DFT results

- rhombohedral BaTiO3 (R3m), Ta on Ti's site: HSE06 (remark: further charges may be stable) ZPL energy for hole capture by the 0 charge state 3.37 eV, structural relaxation energy after a defect of charge 0 captures a hole 0.84 eV, avg. phonon energy (h⁺ capture at q = 0) 78 meV, S (Huang–Rhys, lower bound) for h⁺ capture at q = 0 10.7, crossing-point barrier for nonradiative multiphonon hole capture by the center in charge state 0 1.92 eV, luminescence band maximum for radiative capture of a hole by the defect with charge 0 2.54 eV
- monoclinic ThTe3 (thorium tritelluride) (P21/m, #11), electron transport: r2SCAN+SOC (remark: The undoped crystal's own electrons and holes change the coefficient by 10 μV/K or more up to 10¹⁸ per cm³ at 600 K and up to 10¹⁹ at 900 K, and the second set's often at heavier doping and lower temperature too. Those values hang on the gap, and on giving electrons and holes the same relaxation time. r2SCAN usually makes a gap too narrow) thermopower at room temperature for a doping level of 1e+18 cm⁻³ -558 uV/K, thermopower at room temperature for a doping level of 1e+19 cm⁻³ -361 uV/K, thermopower at room temperature for a doping level of 1e+20 cm⁻³ -176 uV/K, thermopower at room temperature for a doping level of 1e+21 cm⁻³ -47 uV/K
- rhombohedral AgScSeS (R3m, #160): r2SCAN bulk modulus 69 GPa
- orthorhombic Cs2PdCrS4 (Fddd, #70): r2SCAN+rVV10 heat of formation -0.97 eV per atom
- monoclinic InSnI2Br (Cm, #8): PET-MAD-S 1.6 (machine-learned potential) modulus of rigidity (Hill average) 5.05 GPa, Young's modulus E in the Hill approximation 12.82 GPa, highest Γ-point phonon frequency of the simulation cell 154.5 cm^-1, alloy formation enthalpy from the C2/m parent compounds InSnI3 and InSnBr3 5.751 meV/atom, Poisson's ratio (Hill) 0.268, aggregate compressional wave velocity VP 1.864 km/s
- trigonal GaAlN2 (P3m1, #156): r2SCAN with HSE06 band edges p-type doping limit above the VBM 0.31 eV, n-type doping limit (E_CBM − EF) -0.45 eV
- chalcopyrite silver gallium selenide, H_i center: HSE06 (remark: further charges may be stable) (-1/+1) thermodynamic transition level above the valence band edge 1.36 eV, (-1/+1) thermodynamic transition level below the conduction band edge 0.04 eV
- tetragonal CaPdGa6 (P4/mmm, #123): r2SCAN unscreened Drude plasma energy 6.02 eV, lowest bare plasma energy over all polarisations 4.25 eV, lowest plasmon excitation energy 13.99 eV, LSPR quality factor −ε′/ε″ (λ = 633 nm) 0.15, solar-weighted absorptance of an optically thick sample 34 %, visible light transmission (VLT) through a 10 nm film 19 %